{"formula": "Pt2Zr2GeSi", "sg": "P2_1/m", "xc": "r2SCAN+D4", "cell volume [Å³]": 199.6, "number of formula units Z": 2}
{"formula": "Sn2Sb", "sg": "R-3m", "xc": "r2SCAN+rVV10", "volume of the unit cell (hexagonal axes) [Å³]": 606.8, "number of atoms in the cell": 18}
{"formula": "Hg4SSeTe2", "sg": "Amm2", "xc": "OFR2", "cell volume V [Å³]": 495.5, "number of formula units Z": 2, "volume per atom [Å³]": 30.97}
{"formula": "CuK5Sb2", "sg": "P6_3/mmc", "xc": "r2SCAN+rVV10", "unit cell volume (Z = 2) [Å³]": 606.6, "volume per atom [Å³]": 37.91}
{"formula": "In3AsSe3", "sg": "Cm", "xc": "r2SCAN+rVV10", "unit cell volume (Z = 2) [Å³]": 408.5}
{"formula": "UBi3Rb4Te8", "sg": "R-3m", "xc": "r2SCAN+rVV10", "unit cell volume (hexagonal axes) [Å³]": 1847, "number of atoms in the cell": 48}
{"formula": "Rh6Hf2C", "sg": "Fm-3m", "xc": "DFT (r2SCAN)", "cell volume [Å³]": 506.7, "number of atoms in the cell": 36, "volume per atom [Å³]": 14.07}
{"formula": "BeLiPO4", "sg": "Pc", "xc": "hybrid DFT (HSE06)", "volume of the conventional unit cell [Å³]": 138.2, "number of atoms in the cell": 14, "volume per atom [Å³]": 9.870}
{"formula": "Mg8Gd", "sg": "P-3m1", "xc": "DFT-PBE", "volume of the unit cell [Å³]": 434.3, "number of formula units Z": 2, "volume per atom [Å³]": 24.13}
{"formula": "WTa3", "sg": "Cm", "xc": "DFT (r2SCAN)", "unit-cell volume [Å³]": 557.1, "number of atoms in the cell": 32}
{"formula": "Cs2TiGa2As4", "sg": "P42/mcm", "xc": "DFT (r2SCAN)", "unit cell volume [Å³]": 522.4, "number of atoms in the cell": 18}
{"formula": "NiCoFe2", "sg": "P4/mmm", "xc": "MACE-MPA-0 (machine-learned potential)", "unit-cell volume (Z = 1) [Å³]": 46.14}
{"formula": "Fe4ZrHf", "sg": "P-3m1", "xc": "MACE-MPA-0 (machine-learned potential)", "cell volume [Å³]": 173.7, "number of formula units Z": 2}
{"formula": "Ga5ScCa4O13", "sg": "I-4", "xc": "DFT (r2SCAN)", "remark": "doubtful: the cells may differ in a second way, such as a distortion that only some of them made, so their differences needn't come from the stated change", "unit-cell volume (Z = 2) [Å³]": 705.1}
{"formula": "OsTl3Rb2O6", "sg": "C2/m", "xc": "DFT (r2SCAN)", "volume of the unit cell [Å³]": 449.0, "number of atoms in the cell": 24, "volume per atom [Å³]": 18.71}
{"formula": "ordered Si0.5Ge0.5", "sg": "P6_3mc", "xc": "MACE-MPA-0 (machine-learned potential)", "volume of the conventional unit cell [Å³]": 348.0, "number of atoms in the cell": 16, "volume per atom [Å³]": 21.75}
{"formula": "Zr4MnPdP2", "sg": "Pm", "xc": "DFT (r2SCAN)", "cell volume V (Z = 1) [Å³]": 143.6, "volume per atom [Å³]": 17.95}
{"formula": "MoV2WSe8", "sg": "Cm", "xc": "rev-vdW-DF2", "cell volume V [Å³]": 479.4, "number of formula units Z": 2}
{"formula": "B2NP", "sg": "Pmm2", "xc": "GFN1-xTB (tight binding)", "remark": "doubtful", "cell volume V (8 atoms) [Å³]": 94.26}
{"formula": "B2NAs", "sg": "R3m", "xc": "DFT-PBE", "cell volume (hexagonal axes) [Å³]": 119.1, "number of atoms in the cell": 12, "volume per atom [Å³]": 9.925}
{"formula": "Ni3CoZr8", "sg": "P422", "xc": "EAM (force field)", "unit cell volume [Å³]": 214.6, "number of atoms in the cell": 12}
{"formula": "CdPb3Se2Te2", "sg": "R3m", "xc": "SevenNet-0 (machine-learned potential)", "unit cell volume (hexagonal axes, Z = 3) [Å³]": 741.3, "volume per atom [Å³]": 30.89}
{"formula": "rock-salt ScS", "sg": "Fm-3m", "xc": "DFT (LDA)", "cell volume (Z = 4) [Å³]": 132.4}
{"formula": "PaPt2Sn", "sg": "P63/mmc", "xc": "DFT (LDA)", "cell volume V (Z = 2) [Å³]": 157.7}
{"formula": "Mg2Pd2Ga3", "sg": "C2/m", "xc": "SevenNet-l3i5 (machine-learned potential)", "unit cell volume [Å³]": 244.5, "number of atoms in the cell": 14}
{"formula": "Al7Co5", "sg": "Amm2", "xc": "MACE-MPA-0 (machine-learned potential)", "unit cell volume [Å³]": 307.1, "number of formula units Z": 2}
{"formula": "TiLi5P3", "sg": "C2/c", "xc": "DFT (r2SCAN)", "volume of the unit cell (36 atoms) [Å³]": 598.3, "volume per atom [Å³]": 16.62}
{"formula": "InTlSr2Cl2Br4", "sg": "Pm", "xc": "PET-OMAD-S (machine-learned potential)", "cell volume (Z = 1) [Å³]": 330.4}
{"formula": "CuNiCoMo", "sg": "I-4m2", "xc": "DFT-PBE", "unit-cell volume [Å³]": 96.83, "number of atoms in the cell": 8, "volume per atom [Å³]": 12.10}
{"formula": "BiRuCa2O6", "sg": "C2/m", "xc": "MACE-MPA-0 (machine-learned potential)", "conventional cell volume [Å³]": 276.2, "number of atoms in the cell": 20, "volume per atom [Å³]": 13.81}
{"formula": "zinc-blende GaN", "sg": "F-43m", "xc": "PET-MAD-S 1.6 (machine-learned potential)", "cell volume (8 atoms) [Å³]": 90.97}
{"formula": "Mo2N", "sg": "P-3m1", "xc": "PET-MAD-S 1.6 (machine-learned potential)", "conventional cell volume (3 atoms) [Å³]": 36.08}